Calculated properties

When melt-quenched amorphous Si0.42Y0.4La0.18O1.202N0.339 is calculated with HSE06 (remark: a learned potential made the glass), the calculated electronic band gap taking tail states into account is 4.357 eV.

When amorphous Si47Mg31Y22 oxide is calculated with r²SCAN (remark: a learned potential made the glass), the calculated electronic band gap taking tail states into account is 4.523 eV.